Calculated properties

Calculations on FeGeMoO6 (space group P42nm) with r2SCAN+U yield an elastic constant C11 of 321 GPa, an elastic constant C12 of 199 GPa, an elastic constant C13 of 175 GPa, an elastic constant C33 of 436 GPa, an elastic constant C44 of 128 GPa and an elastic constant C66 of 219 GPa.
Calculations on TbPdSb (space group P63/mmc) with DFT (r2SCAN) yield an elastic constant C11 of 173 GPa, an elastic constant C12 of 120 GPa, an elastic constant C13 of 57.3 GPa, an elastic constant C33 of 105 GPa and an elastic constant C44 of 34.2 GPa.
With r2SCAN+rVV10, we obtain for Bi3ScSe6 (space group P21/m) an elastic constant C11 of 73.8 GPa, an elastic constant C12 of 29.1 GPa, an elastic constant C13 of 33.5 GPa, an elastic constant C22 of 84.0 GPa, an elastic constant C23 of 21.6 GPa and an elastic constant C33 of 49.2 GPa.
Calculations on CaSn5Te6 (space group C2/m) with r2SCAN+rVV10 yield an elastic constant C44 of 46.2 GPa, an elastic constant C55 of 46.4 GPa, an elastic constant C66 of 30.9 GPa, an elastic constant C15 of -21.4 GPa, an elastic constant C25 of 21.6 GPa and an elastic constant C35 of 0.0 GPa.
With DFT (r2SCAN), we obtain for marcasite LiO2 (space group Pnnm) an elastic constant C11 of 134 GPa, an elastic constant C12 of 46.0 GPa, an elastic constant C13 of 25.9 GPa, an elastic constant C22 of 146 GPa, an elastic constant C23 of 18.2 GPa and an elastic constant C33 of 67.5 GPa.
With DFT (r2SCAN), we obtain for Y2RhZn2 (space group C2/c) an elastic constant C44 of 19.7 GPa, an elastic constant C55 of 28.9 GPa, an elastic constant C66 of 20.1 GPa, an elastic constant C15 of -21.3 GPa, an elastic constant C25 of 8.2 GPa and an elastic constant C35 of -18.5 GPa.
With DFT (r2SCAN), we obtain for AuIn6Ge2 (space group P-62m) an elastic constant C11 of 67.5 GPa, an elastic constant C12 of 62.7 GPa, an elastic constant C13 of 44.8 GPa, an elastic constant C33 of 70.9 GPa and an elastic constant C44 of 16.6 GPa.
With r2SCAN+rVV10, we obtain for AgC4NH3I (space group P-1) an elastic constant C11 of 26.8 GPa, an elastic constant C12 of 12.6 GPa, an elastic constant C13 of 14.8 GPa, an elastic constant C22 of 14.7 GPa, an elastic constant C23 of 12.7 GPa and an elastic constant C33 of 25.5 GPa.
Calculations on Ba6Sc2Al4O15 (space group P2/c) with DFT (r2SCAN) yield an elastic constant C11 of 142 GPa, an elastic constant C12 of 59.9 GPa, an elastic constant C13 of 82.3 GPa, an elastic constant C22 of 230 GPa, an elastic constant C23 of 66.1 GPa and an elastic constant C33 of 185 GPa.
With r2SCAN+rVV10, we obtain for C11H9N3O4 (space group P21/m) an elastic constant C46 of -0.3 GPa.
Calculations on Ba3CaF8 (space group I4/mmm) with DFT (r2SCAN) yield an elastic constant C11 of 106 GPa, an elastic constant C12 of 47.2 GPa, an elastic constant C13 of 45.4 GPa, an elastic constant C33 of 106 GPa, an elastic constant C44 of 25.8 GPa and an elastic constant C66 of 25.9 GPa.
Calculations on Y8Rh5C12 (space group C2/m) with DFT (r2SCAN) yield an elastic constant C44 of 56.6 GPa, an elastic constant C55 of 79.7 GPa, an elastic constant C66 of 52.5 GPa, an elastic constant C15 of -30.2 GPa, an elastic constant C25 of 8.6 GPa and an elastic constant C35 of -34.1 GPa.
Calculations on Hf6CuAl2 (space group P-62m) with DFT (r2SCAN) yield an elastic constant C11 of 219 GPa, an elastic constant C12 of 85.0 GPa, an elastic constant C13 of 78.5 GPa, an elastic constant C33 of 204 GPa and an elastic constant C44 of 84.1 GPa.
Calculations on MgIn2SnAs4 (space group I-42m) with r2SCAN+rVV10 and r2SCAN yield an elastic constant C11 of 80.4 GPa, an elastic constant C12 of 46.3 GPa, an elastic constant C13 of 46.6 GPa, an elastic constant C33 of 79.0 GPa, an elastic constant C44 of 36.3 GPa and an elastic constant C66 of 35.1 GPa.
With DFT (r2SCAN), we obtain for In7Ga (space group Fm-3m) (remark: elastically unstable) an elastic constant C11 of 42.8 GPa, an elastic constant C12 of 44.8 GPa and an elastic constant C44 of 4.6 GPa.
Calculations on Sr8Ru3N8 (space group C2/m) with DFT (r2SCAN) yield an elastic constant C44 of 36.1 GPa, an elastic constant C55 of 30.3 GPa, an elastic constant C66 of 34.0 GPa, an elastic constant C15 of 14.8 GPa, an elastic constant C25 of -6.6 GPa and an elastic constant C35 of 6.2 GPa.